First-principles data

DFT-PBEsol gives Ir2In5 in C2/c a conventional cell volume (28 atoms) of 566.9 Å³.
r²SCAN+rVV10 predicts that Cs2PSe5 in P-1 has a volume of the conventional unit cell (16 atoms) of 553.9 Å³ and a volume per atom of 34.62 Å³.